DFT results

When NiCuZnAl (P4mm, no. 99) is calculated with r2SCAN meta-GGA, the energy above hull is 59 meV/atom, the cohesive energy is 3.74 eV/atom, the states at Fermi level is 0.32 per eV per atom, the unenhanced Sommerfeld coefficient is 3.04 mJ/(mol K²) and the density is 7.33 g/cm³.
When SrLa$_2$Ni$_2$ (P4/mbm, no. 127) is calculated with r2SCAN meta-GGA, the energy above hull is 158 meV/atom, the cohesive energy is 3.85 eV/atom, the states at Fermi level is 0.95 per eV per atom, the unenhanced Sommerfeld coefficient is 11.15 mJ/(mol K²) and the density is 6.04 g/cm³.
When Pd$_6$CuAu (P4/mmm, no. 123) is calculated with r2SCAN meta-GGA, the energy above hull is 1 meV/atom, the cohesive energy is 4.05 eV/atom, the states at Fermi level is 1.10 per eV per atom, the unenhanced Sommerfeld coefficient is 20.72 mJ/(mol K²), the density is 12.57 g/cm³ and the formation energy with spin-orbit coupling is -0.062 eV/atom.
We ran PBEsol+DMFT on Pt$_2$NiAgCo$_8$ (P2/m, no. 10) (+2% uniaxial strain along [010]) and found that its electronic heat capacity coefficient γ is 256.2 mJ/(mol K²).
We ran r2SCAN meta-GGA on LaSc$_2$Ni$_9$ (P6$_3$/mmc, no. 194) and found that its energy above hull is 0.0 meV/atom, its cohesive energy is 4.85 eV/atom, its states at Fermi level is 0.87 per eV per atom, its unenhanced Sommerfeld coefficient is 24.7 mJ/(mol K²) and its density is 7.70 g/cm³.
When MnVB6 (Cm) is calculated with PBEsol+DMFT, the electronic heat capacity coefficient γ is 15.328 mJ/(mol K²).
When Ti$_3$Si$_4$ (Cmcm, no. 63) is calculated with r2SCAN meta-GGA, the energy above hull is 105 meV/atom, the cohesive energy is 5.26 eV/atom, the states at Fermi level is 0.48 per eV per atom, the unenhanced Sommerfeld coefficient is 7.91 mJ/(mol K²) and the density is 4.15 g/cm³.
When Y$_2$Ga$_3$Si (Pmm2, no. 25) is calculated with r2SCAN meta-GGA, the energy above hull is 0.0 meV/atom, the cohesive energy is 4.33 eV/atom, the states at Fermi level is 0.30 per eV per atom, the unenhanced Sommerfeld coefficient is 4.20 mJ/(mol K²) and the density is 5.69 g/cm³.
When SrBi$_2$Cu$_2$O$_4$Se$_2$ (I4/mmm, no. 139) is calculated with r2SCAN+rVV10, the energy above hull is 78 meV/atom, the cohesive energy is 4.14 eV/atom, the states at Fermi level is 0.55 per eV per atom, the unenhanced Sommerfeld coefficient is 14.2 mJ/(mol K²), the density is 7.20 g/cm³ and the formation energy with spin-orbit coupling is -1.151 eV/atom.
When Zn$_2$P$_2$Se$_6$ (R-3, no. 148) is calculated with r2SCAN+rVV10, the vibrational entropy (50 K) is 52 J/(mol K), the vibrational entropy (100 K) is 140 J/(mol K), the vibrational entropy (200 K) is 270 J/(mol K), the vibrational entropy (298 K) is 358 J/(mol K), the vibrational entropy (600 K) is 524 J/(mol K) and the vibrational entropy (1000 K) is 650 J/(mol K).
We ran r2SCAN meta-GGA on YPd3Zn2 (P6/mmm) and found that its energy above hull is 62 meV/atom, its cohesive energy is 3.91 eV/atom, its states at Fermi level is 0.42 per eV per atom, its unenhanced Sommerfeld coefficient is 5.94 mJ/(mol K²) and its density is 8.64 g/cm³.
When Y$_2$RuB$_{10}$ (Pbam, no. 55) is calculated with r2SCAN meta-GGA, the energy above hull is 28 meV/atom, the cohesive energy is 6.43 eV/atom, the states at Fermi level is 0.09 per eV per atom, the unenhanced Sommerfeld coefficient is 2.9 mJ/(mol K²) and the density is 4.79 g/cm³.
When Ta5Mo4Fe (P4/mmm) is calculated with r2SCAN meta-GGA, the energy above hull is 19 meV/atom, the cohesive energy is 6.86 eV/atom, the states at Fermi level is 0.54 per eV per atom, the unenhanced Sommerfeld coefficient is 12.7 mJ/(mol K²), the density is 13.75 g/cm³ and the formation energy with spin-orbit coupling is -0.168 eV/atom.
We ran r2SCAN meta-GGA on SrGeIrO6 (P-31c) and found that its isochoric heat capacity (50 K) is 28.8 J/(mol K), its isochoric heat capacity (100 K) is 68.4 J/(mol K), its isochoric heat capacity (200 K) is 129.6 J/(mol K), its isochoric heat capacity (298 K) is 166.5 J/(mol K), its isochoric heat capacity (600 K) is 206.1 J/(mol K) and its isochoric heat capacity (1000 K) is 217.8 J/(mol K).
We ran r2SCAN meta-GGA on BaPdSn2Ge (I4mm) and found that its energy above hull is 2 meV/atom, its cohesive energy is 3.95 eV/atom, its states at Fermi level is 0.32 per eV per atom, its unenhanced Sommerfeld coefficient is 3.80 mJ/(mol K²), its density is 7.28 g/cm³ and its formation energy with spin-orbit coupling is -0.641 eV/atom.
We ran r2SCAN meta-GGA on MnCs₃H₅ (I4/mcm, #140) and found that its isochoric heat capacity (50 K) is 78.3 J/(mol K), its isochoric heat capacity (100 K) is 102.6 J/(mol K), its isochoric heat capacity (200 K) is 136.8 J/(mol K), its isochoric heat capacity (298 K) is 160.2 J/(mol K), its isochoric heat capacity (600 K) is 196.2 J/(mol K) and its isochoric heat capacity (1000 K) is 212.4 J/(mol K).